Calculated properties

compound	symmetry	theory	result
Ba2PtRhN2	Pmmm	DFT (r2SCAN)	interband contribution to ε_2 at 0.5 eV 21; interband contribution to ε_2 at 0.75 eV 11; interband contribution to ε_2 at 1 eV 10; interband contribution to ε_2 at 1.25 eV 4.7; interband contribution to ε_2 at 1.5 eV 4.6; interband contribution to ε_2 at 2 eV 3.8
Ga2Pd5Ca3	P4/mbm	DFT (r2SCAN)	interband contribution to ε_2 at 0.5 eV 65; interband contribution to ε_2 at 0.75 eV 51; interband contribution to ε_2 at 1 eV 45; interband contribution to ε_2 at 1.25 eV 26; interband contribution to ε_2 at 1.5 eV 14; interband contribution to ε_2 at 2 eV 10
Pd5LaP	P4/mmm	DFT (r2SCAN)	interband contribution to ε_2 at 3 eV 12; interband contribution to ε_2 at 5 eV 10
ordered ScAs0.8P0.2	I4/m	DFT (r2SCAN)	interband contribution to ε_2 at 0.5 eV 3.2; interband contribution to ε_2 at 0.75 eV 0.66; interband contribution to ε_2 at 1 eV 4.1; interband contribution to ε_2 at 1.25 eV 15; interband contribution to ε_2 at 1.5 eV 16; interband contribution to ε_2 at 2 eV 14
Pd3Pt4In2	C2/m	DFT (r2SCAN)	interband contribution to ε_2 at 3 eV 11; interband contribution to ε_2 at 5 eV 5.3
Hf2Rh3Pt3	Pmmm	DFT (r2SCAN)	interband contribution to ε_2 at 0.5 eV 23; interband contribution to ε_2 at 0.75 eV 34; interband contribution to ε_2 at 1 eV 26; interband contribution to ε_2 at 1.25 eV 24; interband contribution to ε_2 at 1.5 eV 22; interband contribution to ε_2 at 2 eV 19
Y4Ni2Zn5	P2/m	DFT (r2SCAN)	interband contribution to ε_2 at 3 eV 9.1; interband contribution to ε_2 at 5 eV 5.6
Zn2RuZr	Pmmn	DFT (r2SCAN)	interband contribution to ε_2 at 3 eV 21; interband contribution to ε_2 at 5 eV 9.1